Computed values

ScKS2 (R-3m) / MS-PBEl / unit cell volume (hexagonal axes, Z = 3) 286.2 Å³ / volume per atom 23.85 Å³
Cu2ZnPbS2Se2 (P1) / GGA-PBEsol / volume of the unit cell (8 atoms) 174.1 Å³
W3TiS6Se2 (Imm2) / GFN1-xTB (tight binding) / cell volume 416.2 Å³ / number of atoms in the cell 24
Sr2ZnH6 (Fm-3m) / r²SCAN / unit cell volume 423.0 Å³ / number of formula units Z 4 / volume per atom 11.75 Å³
α-zirconium monosilicide / GGA-PBEsol / cell volume 138.4 Å³ / number of atoms in the cell 8 / volume per atom 17.30 Å³
TaNbSn3S7Se3 (Cm) / rev-vdW-DF2 / cell volume 707.9 Å³ / number of formula units Z 2
Sb2Se2S (Cm) / r2SCAN+D3(BJ) / volume of the unit cell (10 atoms) 260.6 Å³
Pb2SBr2 (R-3m) / rev-vdW-DF2 / volume of the conventional unit cell (hexagonal axes, Z = 3) 472.0 Å³